{"compound": "Sr₃GaN₃", "space_group": "P6₃/m", "method": "r2SCAN", "highest Γ-point phonon frequency without LO–TO splitting [cm-1]": 593, "ν (strongest IR line) [cm-1]": 379, "strength of the most intense infrared absorption line normalised to the summed strength of all lines [%]": 44, "integrated molar absorption coefficient of the strongest IR line [km/mol per formula unit]": 2532, "total IR intensity per unit volume [km/mol per Å³]": 43.00}
{"compound": "LiMg2IO6", "space_group": "R3", "method": "r2SCAN", "enthalpy of formation [eV/atom]": -1.78}
{"compound": "half-Heusler ScPdSb", "space_group": "F-43m", "system": "at 1.5 GPa", "method": "LDA", "volume per atom [A^3/atom]": 19.9}
{"compound": "GaAlN₂", "space_group": "R-3m", "method": "PBEsol", "unit cell dimension a [Å]": 2.926, "unit-cell edge length c [Å]": 14.34, "density [g/cm³]": 5.843, "average nearest-neighbor distance [Å]": 2.056}
{"compound": "rock-salt rubidium iodide", "method": "LDA", "polycrystalline shear modulus in the Voigt-Reuss-Hill approximation [GPa]": 6.22, "E_Hill [GPa]": 16.35, "elastic stiffness constant C11 [GPa]": 37.58, "elastic stiffness constant C12 [GPa]": 3.15, "elastic stiffness constant C44 [GPa]": 2.63, "measured": "shear modulus = 5.02 GPa (rock salt, 300 K, Hill average of measured single-crystal constants, ultrasonic pulse), Young's modulus = 13 GPa (polycrystal, 298 K), C11 = 25.57 GPa (cubic, single crystal, 300 K), C12 = 3.82 GPa (cubic, single crystal, 300 K), C44 = 2.9 GPa (rocksalt, low-temperature limit)"}
{"compound": "behierite (tantalum borate)", "method": "PET-OMAD", "isochoric thermal pressure coefficient γV (ML potential, 300 K) [MPa/K]": 2.57}
{"compound": "Yb₂TlGe₂", "space_group": "P4/mbm", "method": "r2SCAN", "enthalpy of formation [eV/atom]": -0.62}
{"compound": "Ta₄NbVN₆", "space_group": "P-6", "system": "at 7.5 GPa", "method": "LDA", "calculated VBM–CBM gap [eV]": 0.00}